| compound | space group | system | method | result |
|---|---|---|---|---|
| LaY4Se6 | Cmcm | - | r2SCAN+rVV10 | E_above_hull 14 meV per atom; cohesive energy (E_coh) 5.62 eV atom⁻¹; DOS at the Fermi level 0.33 per eV per atom; unrenormalized Sommerfeld coefficient γ_0 8.6 mJ/(mol K²); crystallographic density D_x 5.75 g/cm3 |
| YFeAl₅ | P4/mmm | - | r²SCAN | E_above_hull 37 meV per atom; cohesive energy (E_coh) 4.17 eV atom⁻¹; DOS at the Fermi level 0.28 per eV per atom; unrenormalized Sommerfeld coefficient γ_0 4.62 mJ/(mol K²); crystallographic density D_x 3.79 g/cm3 |
| MnNiPtGa | F4̄3m | - | r²SCAN | E_above_hull 68 meV per atom; cohesive energy (E_coh) 4.61 eV atom⁻¹; DOS at the Fermi level 0.67 per eV per atom; unrenormalized Sommerfeld coefficient γ_0 6.36 mJ/(mol K²); crystallographic density D_x 11.6 g/cm3; heat of formation with spin-orbit effects included -0.502 eV atom⁻¹ |
| Y₂InN | R3̄m | - | r²SCAN | E_above_hull 97 meV per atom; cohesive energy (E_coh) 5.06 eV atom⁻¹; DOS at the Fermi level 0.51 per eV per atom; unrenormalized Sommerfeld coefficient γ_0 4.84 mJ/(mol K²); crystallographic density D_x 6.02 g/cm3 |
| Ti2V2C3N | R-3m | (11-20) surface, 4.4 Å film | PBEsol+DMFT | Sommerfeld coefficient 14.568 mJ/(mol K²) |
| Nb2Sn | I4/mmm | - | PBEsol+DMFT | Sommerfeld coefficient 3.777 mJ/(mol K²) |
| vanadium(IV) selenide (VSe2) | P4₂/mnm | - | PBEsol+DMFT | Sommerfeld coefficient 11.472 mJ/(mol K²) |
| LaMn₄S₈ | R3̄m | - | r²SCAN | E_above_hull 85 meV per atom; cohesive energy (E_coh) 4.23 eV atom⁻¹; DOS at the Fermi level 0.51 per eV per atom; unrenormalized Sommerfeld coefficient γ_0 15.5 mJ/(mol K²); crystallographic density D_x 3.51 g/cm3 |
| TiWCSi | R3m | +2.4% biaxial strain in the (0001) plane | PBEsol+DMFT | Sommerfeld coefficient 6.260 mJ/(mol K²) |
| Sr₂InSi | Amm2 | - | r²SCAN | E_above_hull 21 meV per atom; cohesive energy (E_coh) 3.20 eV atom⁻¹; DOS at the Fermi level 0.30 per eV per atom; unrenormalized Sommerfeld coefficient γ_0 2.80 mJ/(mol K²); crystallographic density D_x 4.12 g/cm3 |
| Sc4Ni2PdAu | R-3m | - | r²SCAN | E_above_hull 34 meV per atom; cohesive energy (E_coh) 4.76 eV atom⁻¹; DOS at the Fermi level 0.62 per eV per atom; unrenormalized Sommerfeld coefficient γ_0 11.76 mJ/(mol K²); crystallographic density D_x 7.24 g/cm3; heat of formation with spin-orbit effects included -0.656 eV atom⁻¹ |
| Nb₂PtGa | P4/mmm | - | r²SCAN | E_above_hull 91 meV per atom; cohesive energy (E_coh) 5.86 eV atom⁻¹; DOS at the Fermi level 0.73 per eV per atom; unrenormalized Sommerfeld coefficient γ_0 6.88 mJ/(mol K²); crystallographic density D_x 11.5 g/cm3; heat of formation with spin-orbit effects included -0.513 eV atom⁻¹ |